Computed values

NbTaLi2O6 [R3, rhombohedral] was studied in MACE-MPA-0 (machine-learned potential), where its unit cell volume (hexagonal axes) equals 329.3 Å³ and its number of atoms in the cell equals 30. Within GGA-PBEsol, double perovskite TbNaCs2Cl6 is found to have a unit cell volume of 1217 Å³ and a number of formula units Z of 4. Lu6ZnPbC2 [P4/mmm] was studied in PET-MAD-S 1.6 (machine-learned potential), where its unit cell volume (Z = 1) equals 209.1 Å³. Within r²SCAN, KB2H7 [P212121, orthorhombic] is found to have a unit cell volume (Z = 4) of 425.2 Å³. Within HSE06+D3, Ag2CdGeTe2Se2 [C2] is found to have a unit cell volume of 444.5 Å³ and a number of formula units Z of 2. Within r²SCAN, Ga2FeGe [Cmc21, orthorhombic] is found to have a unit cell volume of 235.5 Å³ and a number of formula units Z of 4. Li3NbO3 [P-6m2] was studied in r²SCAN, where its unit cell volume equals 67.20 Å³ and its number of formula units Z equals 1. Within HSEsol, Ru2Ni3 [C2/m] (remark: doubtful) is found to have a unit cell volume of 120.2 Å³ and a number of atoms in the cell of 10. Within HSE, Pb2Sn2Se2STe [Pmmm] is found to have a unit cell volume (8 atoms) of 231.1 Å³ and a volume per atom of 28.89 Å³. Within r²SCANh, Mg3AlN3 [R3m] is found to have a unit cell volume (hexagonal axes) of 245.9 Å³ and a number of formula units Z of 3. Within rVV10, PdTe2 [Pbca, orthorhombic] is found to have a unit cell volume (Z = 4) of 310.1 Å³. Within r²SCAN, W3Ta3Si2Ge [P-62m, hexagonal] is found to have a unit cell volume of 140.3 Å³ and a number of formula units Z of 1.